At the r²SCAN level, tetragonal vanadium molybdenum boride V2MoB2 in P4/mbm shows an interband ε2 (0.5 eV) of 72, an interband ε2 (0.75 eV) of 50, an interband ε2 (1 eV) of 45, an interband ε2 (1.25 eV) of 35, an interband ε2 (1.5 eV) of 30 and an interband ε2 (2 eV) of 25.

According to r²SCAN, tetragonal Hf-Ni-Ir compound Hf4NiIr3 in I4/mmm has an interband ε2 (3 eV) of 10 and an interband ε2 (5 eV) of 13.

At the r²SCAN level, Y3Ni2RhIn3 in P-62m shows an interband ε2 (0.5 eV) of 60, an interband ε2 (0.75 eV) of 46, an interband ε2 (1 eV) of 27, an interband ε2 (1.25 eV) of 20, an interband ε2 (1.5 eV) of 17 and an interband ε2 (2 eV) of 15.

According to r²SCAN, trigonal Zr-Ru-Ga compound ZrRu3Ga2 in P-3m1 has an interband ε2 (0.5 eV) of 52, an interband ε2 (0.75 eV) of 28, an interband ε2 (1 eV) of 17, an interband ε2 (1.25 eV) of 17, an interband ε2 (1.5 eV) of 16 and an interband ε2 (2 eV) of 17.

According to r²SCAN, hexagonal Sc-Al compound Sc3Al in P63/mmc has an interband ε2 (3 eV) of 12 and an interband ε2 (5 eV) of 5.9.

At the r²SCAN level, orthorhombic Fe-Ni compound Fe3Ni5 in Cmmm shows an interband ε2 (0.5 eV) of 32, an interband ε2 (0.75 eV) of 32, an interband ε2 (1 eV) of 26, an interband ε2 (1.25 eV) of 27, an interband ε2 (1.5 eV) of 31 and an interband ε2 (2 eV) of 27.

At the r²SCAN level, rhombohedral Ni-Ga-Al compound Ni3Ga2Al2 in R-3m shows an interband ε2 (0.5 eV) of 43, an interband ε2 (0.75 eV) of 42, an interband ε2 (1 eV) of 24, an interband ε2 (1.25 eV) of 20, an interband ε2 (1.5 eV) of 17 and an interband ε2 (2 eV) of 8.9.

At the r²SCAN level, IrSe2 in C2/m shows an interband ε2 (3 eV) of 18 and an interband ε2 (5 eV) of 9.7.

At the r²SCAN level, orthorhombic Ca-Pd-Ga compound CaPdGa4 in Cmcm shows an interband ε2 (3 eV) of 12 and an interband ε2 (5 eV) of 5.4.

At the r²SCAN level, Ni2CuSb in Fm-3m shows an interband ε2 (3 eV) of 11 and an interband ε2 (5 eV) of 9.5.

At the r²SCAN level, Ba2Mg3ZnSn4 in P-4m2 shows an interband ε2 (0.5 eV) of 26, an interband ε2 (0.75 eV) of 12, an interband ε2 (1 eV) of 8.3, an interband ε2 (1.25 eV) of 7.7, an interband ε2 (1.5 eV) of 11 and an interband ε2 (2 eV) of 18.

At the r²SCAN level, orthorhombic nickel tin antimonide Ni8Sn2Sb in Immm shows an interband ε2 (0.5 eV) of 55, an interband ε2 (0.75 eV) of 39, an interband ε2 (1 eV) of 39, an interband ε2 (1.25 eV) of 33, an interband ε2 (1.5 eV) of 25 and an interband ε2 (2 eV) of 15.

According to r²SCAN, tetragonal Ti-Nb-Rh compound Ti4NbRh3 in P4/mmm has an interband ε2 (3 eV) of 20 and an interband ε2 (5 eV) of 12.

At the r2SCAN+rVV10 level, tetragonal yttrium bismuth telluride Y5BiTe4 in I4/mmm shows an interband ε2 (3 eV) of 5.1 and an interband ε2 (5 eV) of 8.8.

According to r²SCAN, orthorhombic Y-Pt-Al compound Y2Pt2Al in Immm has an interband ε2 (0.5 eV) of 55, an interband ε2 (0.75 eV) of 37, an interband ε2 (1 eV) of 30, an interband ε2 (1.25 eV) of 24, an interband ε2 (1.5 eV) of 19 and an interband ε2 (2 eV) of 13.

At the r²SCAN level, orthorhombic Ca-Cu-In compound CaCu2In3 in Cmcm shows an interband ε2 (0.5 eV) of 41, an interband ε2 (0.75 eV) of 33, an interband ε2 (1 eV) of 32, an interband ε2 (1.25 eV) of 47, an interband ε2 (1.5 eV) of 44 and an interband ε2 (2 eV) of 35.